Calculated properties

Sr$_2$IrO$_4$ [I4/mmm] by DFT-LDA → unit cell volume (14 atoms) 185.8 Å³
Fe$_7$Co [Immm] by r2SCAN meta-GGA → cell volume 185.6 Å³, number of atoms in the cell 16
RaNiH$_4$ [Cmcm] by r2SCAN meta-GGA → conventional cell volume (Z = 4) 295.4 Å³
CeNiNpO6 [P-31c] by r²SCAN+U → cell volume (18 atoms) 241.2 Å³
AuSb$_8$ [P-3m1] by DFT (PBEsol) → conventional cell volume 251.2 Å³, number of atoms in the cell 9
MnFe$_5$Co$_2$ [Pmmm] by vdW-DF2 → unit cell volume 97.27 Å³, number of atoms in the cell 8
CdSiN$_2$ [I-42d] by DFT (PBEsol) → volume of the conventional unit cell 187.3 Å³, number of atoms in the cell 16, volume per atom 11.70 Å³
CsVMnAs$_2$ [Cccm] by r²SCAN+rVV10 → volume of the unit cell (20 atoms) 519.0 Å³